Computed values

compound & symmetry & system & experiment & method & remark & net magnetization [μB/atom] \\
\hline
RhNpO4 & I41md & - & - & r²SCAN+U & - & 0.33 \\
FrCuCl$_{3}$ & C2/c & - & - & r²SCAN+rVV10 & - & 0.00 \\
SrMgIn$_{2}$O$_{5}$ & Pnnm & - & - & DFT-r2SCAN & - & 0.00 \\
Na$_{2}$Ag$_{2}$PuSe$_{4}$ & C2/m & - & - & DFT-r2SCAN & - & 0.00 \\
(001)-oriented V$_{4}$SbSe$_{8}$ surface & F$\bar{4}$3m & 5.1 Å film & - & DFT-PBEsol & - & 0.31 \\
W$_{2}$CoPtNi$_{2}$ & P4mm & - & - & DFT (LDA) & - & 0.13 \\
Y$_{6}$NiSe$_{5}$ & C2/m & - & - & DFT-r2SCAN & - & 0.00 \\
Rb$_{2}$U$_{2}$ZrSe$_{6}$ & C2/m & - & - & r²SCAN+rVV10 & - & 0.55 \\
Ca$_{2}$CuO$_{2}$I$_{2}$ & I4/mmm & - & - & r²SCAN+rVV10 & - & 0.00 \\
ScTiRu$_{2}$ & Fm$\bar{3}$m & - & - & DFT-r2SCAN & - & 0.00 \\
Mn$_{2}$Mo$_{3}$Pt$_{2}$Ni$_{3}$ & P4/mmm & - & - & BEEF-vdW & - & 0.78 \\
RbIrF$_{6}$ & R$\bar{3}$m & - & - & LMBJ & - & 0.25 \\
BeI$_{2}$ & I4$_{1}$/acd & - & - & HSE06+D3 & - & 0.00 \\
L12-ordered CrPt$_{3}$ & - & - & saturation moment per atom = 0.545 μB (Cu3Au type, 0 K, ordered state) & DFT-HSE06 & - & 0.66 \\
(001)-oriented wolframite-type FeVO$_{4}$ surface & - & 9.5 Å film & - & TASK & not the ground state & 0.83 \\
Ag$_{2}$MgSiSe$_{4}$ & Pc & - & - & DFT-HSE06 & - & 0.00 \\